First-principles data

We ran DFT (r2SCAN) on monoclinic LiAsSe (P2/c) and found that its cell volume V (12 atoms) is 286.3 Å³.
When tetragonal Li-Hg-Al compound Li2Hg2Al (I4mm) is calculated with DFT (PBEsol), the cell volume V (Z = 2) is 172.2 Å³ and the volume per atom is 17.22 Å³.
We ran r2SCAN-L on triclinic W-Ga compound W2Ga3 (P-1) and found that its cell volume V is 76.44 Å³, its number of atoms in the cell is 5 and its volume per atom is 15.29 Å³.
When monoclinic Sn2SiGe4C (Cm) is calculated with DFT (r2SCAN), the cell volume V is 349.1 Å³ and the number of formula units Z is 2.
When orthorhombic CsSnClI2 (Pmmm) is calculated with revPBE, the cell volume V (Z = 1) is 234.7 Å³.
We ran DFT (r2SCAN) on yavapaiite-type BaHf(PO4)2 and found that its cell volume V (24 atoms) is 357.8 Å³ and its volume per atom is 14.91 Å³.
We ran DFT (r2SCAN) on DyCd2 (P6/mmm) and found that its cell volume V is 74.96 Å³, its number of formula units Z is 1 and its volume per atom is 24.99 Å³.
We ran DFT (r2SCAN) on orthorhombic Ir-Ni-Ag compound IrNi6Ag (Fmmm) and found that its cell volume V (Z = 4) is 382.2 Å³.
We ran hybrid DFT (HSE06) on tetragonal MnCo2Ge (manganese cobalt germanide) (I4/mmm) and found that its cell volume V is 94.03 Å³, its number of atoms in the cell is 8 and its volume per atom is 11.75 Å³.
When orthorhombic NaCaCrO3 (sodium calcium chromium oxide) (Fddd) is calculated with r2SCAN+U, the cell volume V (Z = 16) is 1066 Å³.
We ran rev-vdW-DF2 on rhombohedral HfSe (hafnium selenide) (R-3m) and found that its cell volume V (hexagonal axes) is 283.9 Å³, its number of atoms in the cell is 12 and its volume per atom is 23.66 Å³.
When Tl8C4Te2SeS (R3m) is calculated with DFT (PBEsol), the cell volume V (hexagonal axes) is 1199 Å³ and the number of formula units Z is 3.
When monoclinic Ba3Ga3N5 (barium gallium nitride) (C2/c) is calculated with DFT (PBEsol), the cell volume V (88 atoms) is 1497 Å³.
We ran DFT (r2SCAN) on orthorhombic SnGeC (Imm2) and found that its cell volume V (Z = 4) is 208.7 Å³.
We ran DFT (r2SCAN) on orthorhombic BeGeN2 (Pna21) and found that its cell volume V (16 atoms) is 147.8 Å³ and its volume per atom is 9.240 Å³.
We ran DFT (PBEsol) on tetragonal ordered Sn0.5Si0.5O2 (I-4) and found that its cell volume V (12 atoms) is 214.5 Å³.
When monoclinic Co-Ni-Cu compound CoNi3Cu6 (C2) is calculated with EAM (force field), the cell volume V is 229.6 Å³ and the number of formula units Z is 2.
When L12 ZrAl3 (Pm-3m) is calculated with DFT (r2SCAN), the cell volume V (4 atoms) is 68.24 Å³.
We ran DFT (r2SCAN) on Co4Ga3Ge (P4/mmm) (remark: doubtful) and found that its cell volume V is 93.64 Å³ and its number of atoms in the cell is 8.
When monoclinic ZrCl4 (zirconium chloride) (P2/c) is calculated with DFT (LDA), the cell volume V (10 atoms) is 246.3 Å³.
We ran r2SCAN+rVV10 on rhombohedral Tl2SnSeS (R3m) and found that its cell volume V (hexagonal axes, 15 atoms) is 426.6 Å³ and its volume per atom is 28.44 Å³.
We ran DFT (PBEsol) on rhombohedral In4P2AsSb (R3m) and found that its cell volume V (hexagonal axes) is 678.3 Å³, its number of formula units Z is 3 and its volume per atom is 28.26 Å³.
We ran PET-OMAD-S (machine-learned potential) on trigonal Y-Zn-Ga compound Y2ZnGa3 (P3m1) and found that its cell volume V (6 atoms) is 116.8 Å³.
We ran DFT (r2SCAN) on BiVO4 (Pbcn) and found that its cell volume V is 319.2 Å³ and its number of atoms in the cell is 24.
We ran hybrid DFT (HSE06) on tetragonal Sc-Pt-Zn compound ScPt6Zn (P4/mmm) and found that its cell volume V (Z = 1) is 121.4 Å³.
When tetragonal CuGaTe2 (copper gallium ditelluride) (I4/mcm) is calculated with vdW-DF-cx, the cell volume V (16 atoms) is 371.0 Å³.
When monoclinic Mg3WO6 (magnesium tungsten oxide) (P21/c) is calculated with hybrid DFT (HSE06), the cell volume V is 203.8 Å³ and the number of atoms in the cell is 20.
We ran r2SCAN+rVV10 on orthorhombic Cs2MgTe2 (cesium magnesium telluride) (Ibam) and found that its cell volume V (20 atoms) is 884.4 Å³.
When orthorhombic Mn-Cr-Ir compound MnCr4Ir4 (Imm2) is calculated with DFT (PBEsol) (remark: not the ground state), the cell volume V is 226.8 Å³ and the number of atoms in the cell is 18.
We ran hybrid DFT (HSE06) on rhombohedral Ir4Bi4Te3S (R3) and found that its cell volume V (hexagonal axes, 36 atoms) is 802.6 Å³ and its volume per atom is 22.29 Å³.
We ran PET-OMAD-S (machine-learned potential) on monoclinic InCuSSe (C2/m) and found that its cell volume V (16 atoms) is 341.3 Å³ and its volume per atom is 21.33 Å³.
We ran DFT (r2SCAN) on tetragonal V-Mn-Ru compound V5MnRu4 (P4/mmm) and found that its cell volume V (Z = 1) is 133.6 Å³.